Pt4Zn7Ga [P-1]; r2SCAN; worst-axis ρ_0λ: 25.5 ×10⁻¹⁶ Ω m²
Ni3Pd3Sn2 [Pmmm]; r2SCAN; ε″ (interband, 3 eV): 11; ε″ (interband, 5 eV): 6.6
Ga5As3Se3 [Pmm2], O_{As}, 1c site at fractional coordinates (0.5, 0, 0.25), growth optimized for forming this defect; r²SCAN+rVV10 with HSE06 band edges; formation energy in the +1 charge state with the Fermi level at the valence band maximum: 1.69 eV; formation energy in the 0 charge state with the Fermi level at the valence band maximum: 2.45 eV; formation energy in the -1 charge state with the Fermi level at the valence band maximum: 2.93 eV
Pd4Au3 [C2/m]; r2SCAN; calculated electronic band gap: 0.0 eV
V7S8(100) surface [P-1], terminated by 2 S, with 2 V beneath; r2SCAN; workfunction: 5.2 eV
Ir2WO7 [P21]; PET-OMat, harmonic, on a structure that the potential relaxed and DFT didn't; frequency of the softest zone-centre optic mode with a machine-learning interatomic potential (negative when imaginary): 25 cm-1; ω_max(Γ) (MLIP, no LO-TO splitting): 988 cm-1; lowest vibrational wavenumber among modes that double the unit cell (machine-learned force field, negative when imaginary): 11 cm-1; largest imaginary phonon frequency from a machine-learning potential (given as negative, 0 if none): 0 cm-1; highest phonon wavenumber calculated with a machine-learning force field: 1017 cm-1; MLIP-predicted mean phonon wavenumber: 399 cm-1
CsK2As [Fm-3m]; PBEsol; E_f: -0.3 eV/atom
CsHgAlF6 [P312]; HSE06; calculated smallest direct gap: 5.269 eV
Ba4O3F2 [C2/m]; r2SCAN; electron density-of-states effective mass: 0.96 m_0; CB effective density of states at 300 K: 2.4e+19 cm⁻³; energy distance from the lowest conduction band to the next: 0.51 eV; hole effective mass m_p*: 5.8 m_0; hole DOS mass m_dh: 10 m_0; N_v at 300 K: 8.2e+20 cm⁻³
Ba2GaAl2 [C2/m]; r2SCAN; mean Bader charge on barium atoms: 1.14 e; mean Bader charge on gallium atoms: -1.70 e; mean Bader charge on aluminum atoms: -0.29 e
CuRhO2 [P6_3/mmc], mobile electrons; r²SCAN+SOC (remark: The undoped crystal's own electrons and holes change the coefficient by 10 μV/K or more up to 10¹⁸ per cm³ at 900 K, and the second set's often at heavier doping and lower temperature too. Those values hang on the gap, and on giving electrons and holes the same relaxation time. r2SCAN usually makes a gap too narrow. HSE06 gives these bands a gap of 2.25 eV); thermoelectric power (TEP) at 900 K with doping of 1e+18 per cubic centimetre: -515 uV/K; thermoelectric power (TEP) at 900 K with doping of 1e+19 per cubic centimetre: -528 uV/K; thermoelectric power (TEP) at 900 K with doping of 1e+20 per cubic centimetre: -339 uV/K; thermoelectric power (TEP) at 900 K with doping of 1e+21 per cubic centimetre: -158 uV/K
Ag5Al3 [Fmm2]; r2SCAN; mean atomic volume: 17 Å³/atom
LaSnTe [I4/mmm]; r²SCAN+rVV10; interband ε_2 averaged over 800–2500 nm: 11
CaMgInSn [Pmmm]; r2SCAN; absorption cross section per unit volume of a small sphere in water from 400 to 700 nm: 15 μm²/μm³; absorption cross section per unit volume of a small sphere in water from 700 to 1350 nm: 3.3 μm²/μm³
V5MnSi2 [P-4m2]; PET-MAD-S 1.6 (machine-learned potential); mean atomic volume: 12 Å³/atom
LiSrBi(101) surface [Pnma], Bi-terminated, with 2 Sr beneath; r²SCAN+rVV10; lowest empty surface level below the bottom of the conduction band: 0.27 eV; direction-averaged surface stress (tensile positive): 0.2 N/m
ScCdGa [P-6m2]; r2SCAN; E_f: -0.4 eV/atom
LiSr2Si3 [Fddd]; r²SCAN+SOC (remark: The undoped crystal's own electrons and holes change the coefficient by 10 μV/K or more up to 10²⁰ per cm³ at 300 K, up to 10²⁰ at 600 K and up to 10²¹ at 900 K, and the second set's often at heavier doping and lower temperature too. Those values, of which some even have their sign reversed, hang on the gap, and on giving electrons and holes the same relaxation time. r2SCAN usually makes a gap too narrow. HSE06 gives these bands no gap); intrinsic S_aa(300 K): -145 uV/K; intrinsic S_aa(600 K): -146 uV/K; intrinsic S_aa(900 K): -140 uV/K; intrinsic Seebeck coefficient along the b axis at 300 K: 77 uV/K; intrinsic Seebeck coefficient along the b axis at 600 K: 0 uV/K; intrinsic Seebeck coefficient along the b axis at 900 K: -42 uV/K
Hf6TaSn [Pm-3]; r2SCAN; dip position in the reflection spectrum: 510 nm; reflectance at the local minimum of the reflection spectrum: 48 %
ordered Hf0.125Zr0.125Ti0.75N [Fmmm], strained +3% in shear between [100] and [010]; LDA; calculated electronic band gap: 0.0 eV
MgScGa [F-43m]; r2SCAN; a-axis lattice constant: 6.444 Å; density ρ: 3.449 g cm⁻³; average distance from each atom to its closest neighbor: 2.791 Å; minimum nearest-neighbour distance: 2.791 Å
ordered TiRhAs0.75P0.25 [Pm]; HISS; average DOS within approximately ±0.4 eV of the Fermi level: 0.185 states/eV per atom
CaTe2O5 [P2_1/c], Te_{Ca}, in the growth environment that most promotes this defect; r²SCAN with HSE06 band edges (remark: further charges may be stable); formation energy in the -2 charge state with the Fermi level at the valence band maximum: 8.93 eV
PdAg2 [C2/m]; r2SCAN; plasma frequency: 6.69 eV; Fermi-surface rms average of v_F: 9.98 ×10⁵ m/s; product of resistivity and mean free path: 11.1 ×10⁻¹⁶ Ω m²; smallest principal plasma frequency: 6.44 eV; largest intraband plasma frequency: 6.97 eV; best-axis ρλ: 9.52 ×10⁻¹⁶ Ω m²